Calculated properties

We ran r²SCAN+rVV10 on Hg3In4Cl4 [Amm2] and found that its energy above hull is 55 meV/atom, its cohesive energy is 2.33 eV/atom, its density is 6.51 g/cm³ and its formation energy with spin-orbit coupling is -0.665 eV/atom.
When electrons in alpha-Ca2P2O7 is calculated with r²SCAN + SOC, the Seebeck coefficient at 600 K (doping 1e+18 per cm³) is -500 μV/K, the Seebeck coefficient at 600 K (doping 1e+19 per cm³) is -304 μV/K and the Seebeck coefficient at 600 K (doping 1e+20 per cm³) is -128 μV/K.
We ran r2SCAN on Ba2AmTaO6 [R-3] and found that its hole mass (in the ab plane) is 3.5 m_e and its hole mass (along c) is 4.2 m_e.
When Tl3WI2Cl6 [P-1] is calculated with HSE06, the sizes of the largest moments within atomic spheres (W) is 0.61 μB.
When a sheet of MgSnSi2O6 (bilayer, parallel stacking, Sn over Mg) is calculated with HSE12, the calculated band gap is 2.59 eV.
When FrKAgAuTe2 [P3m1] is calculated with r2SCAN, the energy of formation is -0.76 eV per atom.
We ran r²SCAN+U on ZnFeSnO4 [P4122] and found that its bulk over shear modulus is 3.30, its longitudinal sound speed is 6.05 km/s, its transverse sound speed is 2.81 km/s, its mean sound speed is 3.17 km/s, its Debye temperature is 413 K and its minimum lattice thermal conductivity is 1.2 W/(m K).
We ran r²SCAN+rVV10 with HSE06 band edges on a zirconium disilicide (010) contact to tetragonal zirconia(001) (remark: this method failed a lab check: a barrier's change between two metals on one substrate) and found that its electron barrier is 0.52 eV and its hole barrier is 5.17 eV.
When a random alloy of HfxCr1−xSe2 (x = 0.619) [P-3m1] is calculated with r²SCAN+rVV10, the mean nearest neighbour distances (Hf–Se) is 2.65 Å and the mean nearest neighbour distances (Cr–Se) is 2.54 Å.
We ran r²SCAN with HSE06 band edges on hafnium nitride/InAlAs2(110) (remark: this method failed a lab check: a barrier's change between two contacts on one III–V crystal; this method failed a lab check: a barrier's change between two nitrides or other such compounds on Si or Ge) and found that its electron barrier is 0.29 eV and its hole barrier is 1.07 eV.
When Y4Ge3S12 [R3c] is calculated with r2SCAN, the energy above hull is 20 meV/atom, the cohesive energy is 4.78 eV/atom and the density is 3.86 g/cm³.
We ran r2SCAN on Sc2SbP [P63/mmc] and found that its unscreened plasma energy of free electrons is 2.85 eV, its least unscreened plasma energy over polarisations is 2.11 eV, its lowest plasmon is 16.60 eV, its sunlight absorbed by an opaque piece is 57 %, its daylight through a 10 nm film is 31 % and its width of hyperbolic range is 0.00 eV.
When Eu3Rh [Pnma] is calculated with r2SCAN, the net moment is 5.50 μB per atom.
When holes in BiMgTeO6 [P-31c] is calculated with r²SCAN + SOC (remark: The undoped crystal's own electrons and holes change the coefficient by 10 μV/K or more up to 10²¹ per cm³ at 300 K, up to 10²¹ at 600 K and up to 10²¹ at 900 K, and the second set's often at heavier doping and lower temperature too. Those values hang on the overlap, and on giving electrons and holes the same relaxation time. r2SCAN can close a real gap. HSE06 gives these bands no gap), the highest power factor over relaxation time (300 K) is 7.0 ×10¹⁰ W/(m K² s), the highest power factor over relaxation time (600 K) is 3.2 ×10¹⁰ W/(m K² s) and the highest power factor over relaxation time (900 K) is 1.7 ×10¹⁰ W/(m K² s).
We ran r2SCAN on Mg6Ag5Zn [P2/m] and found that its electrons per atom (filled shells, Ag 4d) is 9.9, its band centre from the Fermi level (filled shells, Ag 4d) is -5.45 eV, its electrons per atom (filled shells, Zn 3d) is 10 and its band centre from the Fermi level (filled shells, Zn 3d) is -7.66 eV.
We ran r2SCAN on PtCuAl2 [P-6m2] and found that its density of states within about 0.2 eV of the Fermi level is 0.314 states/eV per atom, its Drude plasma energy (mean over directions) is 6.350 eV, its Drude plasma energy (in the basal plane) is 5.519 eV, its Drude plasma energy (along c) is 7.749 eV, its resistivity times mean free path, ρλ (mean over directions) is 11.45 10⁻¹⁶ Ω m² and its resistivity times mean free path, ρλ (in the basal plane) is 12.32 10⁻¹⁶ Ω m².
When K2Ag2ThS4 [C2/m] (+1.6% uniaxial strain along [100], other dimensions held) is calculated with B3PW91, the calculated band gap is 2.84 eV.
We ran r²SCAN+U on CrSnF4 [C2/c] and found that its electron density of states mass is 0.87 m_e, its effective density of conduction states at 300 K is 2e+19 per cm³, its distance to the next conduction band of its spin is 0.58 eV, its distance to the conduction bottom of the other spin is 0.34 eV, its hole mass is 4.8 m_e and its hole density of states mass is 3.1 m_e.
We ran r²SCAN+rVV10 on LaHBr2 [P6_3/mmc] and found that its mean phonon frequency (La) is 126 cm-1, its mean phonon frequency (H) is 947 cm-1 and its mean phonon frequency (Br) is 108 cm-1.
When TlNCl [Immm] is calculated with r²SCAN+rVV10, the volume is 28.1 Å³ per atom.
When CaLaCr2O6 [Pmn2_1] is calculated with r²SCAN+U, the spontaneous polarisation is 3.4 μC/cm² and the switching barrier upper bound is 18.5 meV/atom.
We ran r²SCAN+rVV10 on P63/mmc C(0001) on Fm-3m CrN(100) and found that its shortest distance across is 3.26 Å and its interface dipole is 0.458 eV.
We ran r²SCAN+U on tetragonal perovskite KMnF3 [I4/mcm] and found that its electrons per atom (filled shells, K 3p) is 6.0, its band centre from the valence band top (filled shells, K 3p) is -12.39 eV, its electrons per atom (filled shells, Mn 3d) is 5.2, its band centre from the valence band top (filled shells, Mn 3d) is -1.56 eV, its electrons per atom (filled shells, F 2p) is 5.8 and its band centre from the valence band top (filled shells, F 2p) is -4.11 eV.
We ran r²SCAN+rVV10 with HSE06 band edges on ZrS2 on HfS3 and found that its electron barrier from the lower sheet into the upper is -0.358 eV.